AlBNP [R3m], +4.5% shear strain between [1-100] and [0001] | vdW-DF2 | ΔE vs. the undeformed cell: 6.734 meV/atom | shearing stress (τ): 3.836 GPa